Simulation summary

formula	space group	functional	remark	result
C10H20N2O8	Pc, #7	r²SCAN+rVV10	-	energy above the hull (EAH) 127 meV/atom; crystal binding energy relative to isolated atoms 4.48 eV per atom; theoretical density 1.57 g/cc
RbAcPd2H6	C2/c, #15	r²SCAN	-	energy above the hull (EAH) 61 meV/atom; crystal binding energy relative to isolated atoms 3.05 eV per atom; theoretical density 5.15 g/cc; energy of formation including the spin-orbit interaction -0.400 eV per atom
Rb3Sm2ErS6	C2/m, #12	r²SCAN+rVV10	4f levels left out	energy above the hull (EAH) 3 meV/atom; theoretical density 4.60 g/cc
Ba4Sb6O19	I23, #197	r²SCAN	-	energy above the hull (EAH) 0.0 meV/atom; crystal binding energy relative to isolated atoms 4.82 eV per atom; theoretical density 6.02 g/cc; energy of formation including the spin-orbit interaction -2.139 eV per atom
Rb2ScPu3O12	C2/m, #12	r²SCAN+U	-	energy above the hull (EAH) 101 meV/atom; theoretical density 5.91 g/cc
K3Na3MnBr8	R-3m, #166	r²SCAN+U+rVV10	-	energy above the hull (EAH) 28 meV/atom; theoretical density 3.14 g/cc
Na5PaS5	C2/m	r²SCAN	-	energy above the hull (EAH) 11 meV/atom; crystal binding energy relative to isolated atoms 3.98 eV per atom; theoretical density 3.10 g/cc; energy of formation including the spin-orbit interaction -1.578 eV per atom
FrCeZnSe3	Cmcm, #63	r²SCAN+rVV10	-	energy above the hull (EAH) 0.0 meV/atom; theoretical density 5.69 g/cc; energy of formation including the spin-orbit interaction -1.615 eV per atom